| Compound | Space group | Method | Result |
|---|---|---|---|
| ZrNiB4 | Cmmm | r²SCAN | volume of the conventional unit cell (24 atoms) 212.7 Å³; volume per atom 8.863 Å³ |
| L12 AgPt3 | - | PBEsol | volume of the conventional unit cell 61.07 Å³; number of formula units Z 1; volume per atom 15.27 Å³ |
| intermetallic MgNiIn | I4mm | PBEsol | volume of the conventional unit cell 98.61 Å³; number of formula units Z 2; volume per atom 16.43 Å³ |
| intermetallic Zr2Ga | I4/mcm | PBEsol | unit cell volume (12 atoms) 236.6 Å³ |
| aluminum chloride oxide | Pmmn | r2SCAN+D3(BJ) | conventional cell volume 87.76 Å³; number of formula units Z 2; volume per atom 14.63 Å³ |
| lanthanum tantalum niobium selenide La2TaNbSe8 | C2 | PET-OMAD-S (machine-learned potential) | volume of the conventional unit cell (24 atoms) 620.5 Å³ |
| intermetallic Nb2WMo4 | R3m | PBEsol | cell volume V (hexagonal axes, Z = 3) 334.1 Å³; volume per atom 15.91 Å³ |
| RbMoSbO6 | Ima2 | r²SCAN | conventional cell volume 551.2 Å³; number of formula units Z 4 |
| Ni6Be3Si2 | R-3m | r²SCAN | volume of the conventional unit cell (hexagonal axes, 66 atoms) 636.9 Å³ |
| intermetallic Mn6Co5Ni | Immm | r2SCAN+rVV10 | cell volume (24 atoms) 276.2 Å³ |
| intermetallic LuTa2Ru3 | P4/mmm | PET-OMAD-S (machine-learned potential) | volume of the unit cell (6 atoms) 98.64 Å³; volume per atom 16.44 Å³ |
| intermetallic Li15Cu8Sn6 | Fm-3m | r²SCAN | cell volume (116 atoms) 1879 Å³ |
| titanium tungsten chromium nitride TiW2CrN2 | P4mm | MACE-MPA-0 (machine-learned potential) | cell volume V (Z = 1) 67.35 Å³ |
| Hf2CN | R-3m | PBEsol | volume of the unit cell (hexagonal axes) 142.8 Å³; number of formula units Z 3 |
| CsCl-type LuAg | - | PET-MAD-S 1.6 (machine-learned potential) | unit cell volume (2 atoms) 43.68 Å³ |
| intermetallic Zn2Cu | P4/nmm | HSE06 | unit-cell volume 82.75 Å³; number of atoms in the cell 6 |